Crystal, Symmetry, Case, Theory, Remark, Result
LiSc₅S₈, No. 216, -, HSE06, -, calculated energy band gap 2.77 eV
YCuMnTe₃, No. 63, -, r²SCAN+rVV10, -, average net Bader charge per Y atom 1.81 e; average net Bader charge per Cu atom -0.04 e; average net Bader charge per Mn atom 0.94 e; average net Bader charge per Te atom -0.90 e
CoInTiS₃, No. 11, -, r²SCAN+rVV10, -, u_rms(Ti) along a at 298 K 0.111 Å; rms displacement of Ti along the b axis at 298 K 0.080 Å; Ti c-axis RMS displacement at 298 K 0.114 Å; u_rms(S) along a at 298 K 0.113 Å; rms displacement of S along the b axis at 298 K 0.090 Å; S c-axis RMS displacement at 298 K 0.120 Å
NbCoSi, No. 189, -, MACE-MPA-0 (machine-learned potential), -, E_f -0.66 eV per atom
YRhZrRuTe₂, No. 160, -, PBEsol, -, volume 21.2 Å³/atom
trilithium borate, No. 14, "vacancy on the O sublattice (V_O), at (0.47, 0.14, 0.4) on a 4e lattice site", r²SCAN with HSE06 band edges, -, zero-phonon line (ZPL) for electron capture at q = +1 3.85 eV; Franck–Condon shift for electron capture at charge +1 1.56 eV; mean phonon energy ħω for electron capture at q = +1 92 meV; lower limit of the Huang-Rhys parameter for electron capture at q = +1 17.0; classical ΔE_b for nonradiative electron capture at charge +1 0.84 eV; PL peak position for radiative electron capture by the +1 charge state 2.29 eV
CaNbF₆, No. 2, -, r2SCAN, -, phonon free energy at 50 K 44 meV/atom; phonon free energy at 100 K 40 meV/atom; phonon free energy at 200 K 23 meV/atom; phonon free energy at 600 K -126 meV/atom; phonon free energy at 1000 K -345 meV/atom
TiVO₃, No. 221, -, PBEsol, not the ground state; without LO-TO splitting, ω_max(Γ) 707 1/cm
Ba3SrNi4Si4, I4mm, -, PBEsol, -, aggregate compressional wave velocity V_P 3.115 km s⁻¹; transverse elastic wave velocity in the polycrystal 1.833 km s⁻¹; Debye temperature derived from elastic moduli 207.2 K
CaIrCu, No. 74, -, r2SCAN, -, net spin moment 0.10 Bohr magnetons per atom
ScNbSi, I4/mmm, -, r2SCAN, -, volume 18.5 Å³/atom
Zn₃Sn₃P₄, No. 113, -, r²SCAN+rVV10, -, D_calc 4.86 g/cm^3; energy relative to competing phases 39 meV/atom; energy of cohesion 3.15 eV per atom; N(E_F) 0.01 per eV per atom
BaPdO₃, No. 186, uniaxial strain ε = -2.4% along [112̄0], r²SCAN+D3(BJ)-ATM+SOC, -, volume 14.7 Å³/atom
ZrP₂O₆F₂, No. 164, holes, HSE06 + SOC, -, Seebeck coefficient α for a doping density of 1e+18/cm³ at 900 K 748 μV/K; Seebeck coefficient α for a doping density of 1e+19/cm³ at 900 K 550 μV/K; Seebeck coefficient α for a doping density of 1e+20/cm³ at 900 K 351 μV/K; Seebeck coefficient α for a doping density of 1e+21/cm³ at 900 K 156 μV/K
VRuPt2, P4/mmm, -, r2SCAN, -, V_zz(V) -1.13 ×10²¹ V/m²; quadrupole asymmetry parameter for vanadium 0.00; absolute value of the nuclear quadrupole coupling constant of vanadium 1.42 MHz; highest zero-field quadrupole resonance frequency of the V nuclei 0.304 MHz; V_zz(Ru) -3.20 ×10²¹ V/m²; quadrupole asymmetry parameter for ruthenium 0.00
Sc₃CuAu₂In₃, No. 189, -, r2SCAN, -, electronic DOS at the Fermi energy 0.23 per eV per atom